compound  space group  case  theory  result
CaCdF2Cl2  No. 10  -  r2SCAN+D3(BJ)  highest Γ-point phonon frequency of the simulation cell 377.9 1/cm; energy relative to the composition-weighted average of CdFCl and CaFCl in their R-3m forms -3.944 meV/atom
Pt6Ni5P  No. 71  -  MACE-MPA-0 (machine-learned potential)  enthalpy of formation -0.11 eV per atom
Ba2Ni2US5  No. 12  -  r2SCAN  N(EF) including spin-orbit coupling 0.25 per eV per atom
cubic diamond (C)  -  substitutional N next to substitutional N  HSE06  total magnetic moment in charge state +1 1 μ_B; total magnetic moment in charge state 0 0 μ_B